First-principles data

VHgAg3O4 [R3m] / HSE06 / Nv*K* for holes (HSE06) 4.8 / HSE06 hole effective mass along the lightest direction 0.90 m0 / largest principal hole effective mass (HSE06) 7.25 m0 / minimum vertical separation between the two highest valence bands near the VBM (HSE06) 0.07 eV / assured HSE06 complexity factor for holes 4.8 / assured hole DOS mass mdh calculated with the HSE06 hybrid functional 5.44 m0
GaInS3 [P6_1] / HSE06 / Nv*K* for holes (HSE06) 2.5 / HSE06 hole effective mass along the lightest direction 1.86 m0 / largest principal hole effective mass (HSE06) 4.65 m0 / minimum vertical separation between the two highest valence bands near the VBM (HSE06) 0.01 eV / assured HSE06 complexity factor for holes 2.4 / assured hole DOS mass mdh calculated with the HSE06 hybrid functional 5.01 m0